Computed values

Q: What does r²SCAN+rVV10 give for EuV2O2F8 (P-1)?
A: The Drude plasma frequency is 0.46 eV, the √⟨v_F²⟩ is 0.38 ×10⁵ m/s, the product of resistivity and mean free path is 93.6 ×10⁻¹⁶ Ω m², the ħω_p,min is 0.06 eV, the maximum Drude plasma frequency is 0.61 eV and the ρλ product along the best axis is 54.3 ×10⁻¹⁶ Ω m².

Q: What does r²SCAN give for Sr3Mg7Pd4 (C2/m)?
A: The Drude plasma frequency is 4.04 eV, the √⟨v_F²⟩ is 5.77 ×10⁵ m/s, the product of resistivity and mean free path is 18.6 ×10⁻¹⁶ Ω m², the ħω_p,min is 3.59 eV, the maximum Drude plasma frequency is 4.48 eV and the ρλ product along the best axis is 15.7 ×10⁻¹⁶ Ω m².

Task: estimate the r²SCAN result for Mg5In2Ga5 (C2/m).
Answer: Drude plasma frequency 6.85 eV, √⟨v_F²⟩ 10.2 ×10⁵ m/s, product of resistivity and mean free path 11.3 ×10⁻¹⁶ Ω m², ħω_p,min 6.02 eV, maximum Drude plasma frequency 7.27 eV and ρλ product along the best axis 10.4 ×10⁻¹⁶ Ω m²